Task: estimate the r²SCAN+rVV10 result for ordered Sr0.25Ca0.75Te in #65 (600 K).
Answer: phonon frequency below which 50% of the heat is carried 44 cm⁻¹ and phonon frequency below which 90% of the heat is carried 89 cm⁻¹

Task: estimate the r²SCAN+rVV10 with HSE06 band edges result for hexagonal CuScO2(10-10) grown on tetragonal OsAl2(001).
Answer: valence band step from OsAl2 to CuScO2 -1.51 eV and conduction band step from OsAl2 to CuScO2 1.11 eV

Q: What does r²SCAN+D3(BJ)-ATM give for a neutral N vacancy (site 1 of 3) in Ta6Nb2CN3 in P2/m (24-atom cell, from the pure elements) (remark: doubtful: it includes the strain energy of another functional's geometry)?
A: The formation enthalpy is 3.04 eV.

Task: estimate the r2SCAN meta-GGA result for TaSiO4 in P-1.
Answer: total magnetic moment per atom 0.00 μ_B/atom

Task: estimate the r²SCAN shifted to the HSE06 gap result for Ca2TeO5 in #15.
Answer: refractive index at 589 nm nearly normal to the ab plane 1.84, index of refraction along b at a wavelength of 589 nm 1.85 and refractive index at 589 nm for light polarized at 6° to a 1.87

Task: estimate the r2SCAN meta-GGA result for Ca2LaIn9 in P4/mmm.
Answer: reflectivity for light of wavelength 450 nm 78 %, reflectivity for light of wavelength 550 nm 80 %, reflectivity for light of wavelength 633 nm 80 % and reflectivity for light of wavelength 650 nm 81 %

Q: What does r2SCAN meta-GGA give for HfRhAs in Pnma?
A: The formation energy from the elements is -1.06 eV per atom.

Task: estimate the MACE-MPA-0 (machine-learned potential) result for Zn2RuLa3 in #123 ((001)-plane biaxial strain: -2.4%, cell clamped out of plane).
Answer: lowest q = 0 optical phonon frequency ν_opt (minus sign if imaginary) 35.41 cm⁻¹